| crystal | symmetry | system | functional | remark | result |
|---|---|---|---|---|---|
| wurtzite GaN | P63mc | Mg on Ga's site next to a vacancy of Ga | hybrid DFT (HSE06) | the host may rearrange around Mg_Ga–v_Ga(0); Mg_Ga–v_Ga can rearrange into a lower defect | E(0/-) - E_VBM 1.21 eV; E_CBM - E(0/-) 1.99 eV |
| CaFe3C4O12 | R3 | - | r2SCAN+U | has imaginary modes | most negative phonon frequency -197 cm^-1; highest lattice vibrational frequency 1588 cm^-1; highest long-wavelength LO phonon frequency ω_LO 1582 cm^-1 |